Computed values

[DFT-r2SCAN] Al8Cr [R-3, no. 148]: net spin moment = 0.0 μ_B/atom
[r²SCANh] cubic perovskite strontium tin oxide: calculated band gap Eg = 3.2 eV [observed: SrSnO3 (orthorhombic perovskite, Pnma): band gap 4.27 eV (indirect)]